First-principles data

At the DFT-r2SCAN level, hexagonal LiMg6 in P63/m shows an E_form of -0.02 eV per atom.